## Cu2Zn2O3 [C2]
r²SCAN results
total spin moment: 0.00 μB/formula unit